Calculated properties

At the r2SCAN with HSE06 band edges level, a zinc-site vacancy (V_Zn) in ordered ZnSe0.875S0.125 (F-43m, #216) (atomic position 16e: 0.62, 0.62, 0.62) shows an unpaired electron count at charge +2 of 0.00, an unpaired electron count at charge -1 of 1 and an unpaired electron count at charge -2 of 0.00.
At the DFT-r2SCAN level, ScIn3S6 (R3) (remark: without LO-TO splitting) shows an ω_max(Γ) of 337 cm⁻¹.